Calculated properties

| Crystal | Space group | Functional | Absorption cross section per particle volume (C_abs/V) for a small sphere immersed in water, 400 to 700 nm [μm²/μm³] | Absorption cross section per particle volume (C_abs/V) for a small sphere immersed in water, 700 to 1350 nm [μm²/μm³] |
|---|---|---|---|---|
| Hg2InBr | Cmcm | r²SCAN+rVV10 | 9.4 | 0.99 |
| Sc6PSe3S2 | No. 12 | r2SCAN | 27 | 11 |
| Ag3PtSr4 | No. 25 | r2SCAN | 33 | 9.2 |
| Ru2HoGe2 | No. 139 | r2SCAN | 17 | 8.2 |
| HoLi3Sb2 | No. 164 | r2SCAN | 10 | 1.4 |
| ScPdIn5 | P4/mmm | r2SCAN | 13 | 4.1 |
| CsCl-type CdLa | No. 221 | r2SCAN | 23 | 5.6 |
| CoScSb | No. 216 | r2SCAN | 10 | 9.1 |
| Ga4Cu3Sc2 | No. 64 | r2SCAN | 19 | 4.6 |
| Hf2NiGa3 | Cm | r2SCAN | 13 | 5.7 |
| Tl7Hg2 | No. 164 | r2SCAN | 18 | 2.4 |
| AlZr5 | No. 189 | r2SCAN | 13 | 3.5 |